First-principles data

Q: What does the bands' velocities (r2SCAN, with PBEsol's spin-orbit correction) give for orthorhombic ordered Hf0.25Ti0.75N (Cmmm)?
A: The Drude plasma frequency from r2SCAN, SOC-corrected where applicable is 6.94 eV.

Q: What does the bands' velocities (r2SCAN, with PBEsol's spin-orbit correction) give for monoclinic Sc6Sb5Se (C2/m)?
A: The Drude plasma frequency from r2SCAN, SOC-corrected where applicable is 3.06 eV.